WMo₂Ge₆ (#71) | DFT-r2SCAN | a-axis length: 3.320 Å | unit cell dimension b: 8.185 Å | c lattice constant: 9.966 Å | ρ: 9.951 g/cm3 | mean nearest-neighbour distance: 2.664 Å | shortest interatomic contact: 2.646 Å
A15 V3As (Pm-3n) | DFT-r2SCAN | a-axis length: 4.704 Å | ρ: 7.265 g/cm3 | mean nearest-neighbour distance: 2.422 Å [experiment: a = 4.743 Å (A15)]